Computed values

Ba₂ZnBi₂ (space group Cmc2₁) was studied in r²SCAN+rVV10, where its cell volume (20 atoms) equals 754.4 Å³.